Simulation summary

Ruddlesden–Popper Sr4Ti3O10 was studied in HSE06, where its computed least direct gap equals 3.71 eV.